Crystal; Symmetry; Theory; Result
La3SnO2; I4/mmm, tetragonal; GGA-PBEsol; cell volume (12 atoms) 274.8 Å³
SrFeAlSe4; P4/nbm, tetragonal; r²SCAN; "cell volume 379.5 Å³; number of atoms in the cell 14"
CsLaRu4As4; P4/mmm, tetragonal; GGA-PBEsol; cell volume (10 atoms) 211.2 Å³
Na2LiCoH6; P-3m1, trigonal; GGA-PBEsol; "cell volume 103.6 Å³; number of formula units Z 1"
Ar2NaSbF6; Fm-3m; GGA-PBE; "cell volume 751.2 Å³; number of atoms in the cell 40"
TiRhCu4; F-43m, cubic; GGA-PBEsol; cell volume (Z = 4) 295.2 Å³
ScHf2NiCu2Al3; Amm2, orthorhombic; r²SCAN; cell volume (18 atoms) 287.5 Å³
ScHf2NbC4; P2/m, monoclinic; r²SCAN; cell volume (Z = 1) 96.88 Å³